Crystal, Symmetry, Functional, Computed band gap [eV], experiment
FeAsSe, #4, HSE06, 1.63, "FeAsSe (arsenopyrite type, P21/c): band gap 0.6 eV (ceramic, thermal gap, from data at 600-900 K, resistivity versus temperature)"